Computed values

beta-TeO3, Te vacancy by r2SCAN with HSE06 band edges → transition level above valence band (+4/+3) 1.33 eV, transition level below conduction band (+4/+3) 1.60 eV, transition level above valence band (+3/+2) 1.81 eV, transition level below conduction band (+3/+2) 1.12 eV, transition level above valence band (+2/+1) 2.17 eV, transition level below conduction band (+2/+1) 0.76 eV